First-principles data

| crystal | space group | functional | result |
|---|---|---|---|
| LaHCl<sub>2</sub> | P6<sub>3</sub>/mmc | rev-vdW-DF2 | unit cell volume (Z = 2) 180.2 Å³ |
| rutile titanium(IV) oxide | - | DFT (LDA) | volume of the conventional unit cell (Z = 2) 60.81 Å³ |
| intermetallic Cu<sub>6</sub>Be<sub>6</sub>Zn | I4/mmm | DFT-r2SCAN | conventional cell volume 256.9 Å³; number of formula units Z 2; volume per atom 9.880 Å³ |
| Fr<sub>3</sub>HBr<sub>2</sub> | P-3m1 | DFT-r2SCAN | cell volume 277.5 Å³; number of formula units Z 1 |
| Co4ZnIn3 | P4/mmm | DFT-HSE06 | unit cell volume (Z = 1) 110.6 Å³ |
| germanous oxide (GeO) | P4/nmm | optB88-vdW | unit-cell volume 60.78 Å³; number of formula units Z 2 |
| TaNbCN | R3m | PET-OMat-S (machine-learned potential) | unit cell volume (hexagonal axes, Z = 3) 134.8 Å³ |
| NaCa2ScBr8 | P2/m | r²SCAN+rVV10 | unit cell volume (Z = 1) 365.2 Å³; volume per atom 30.43 Å³ |
| ordered ZnSn<sub>0.5</sub>Si<sub>0.5</sub>As<sub>2</sub> | I-4 | DFT-r2SCAN | unit cell volume (16 atoms) 373.1 Å³; volume per atom 23.32 Å³ |
| intermetallic Fe<sub>2</sub>Pt<sub>2</sub>Cu<sub>5</sub>Ni | Pm | EAM (force field) | unit cell volume (Z = 1) 121.3 Å³ |
| intermetallic Sc<sub>2</sub>Co | I4/mcm | DFT-r2SCAN | unit cell volume 224.9 Å³; number of formula units Z 4 |
| CaB6 | Pm-3m | DFT-r2SCAN | unit cell volume (Z = 1) 70.77 Å³ |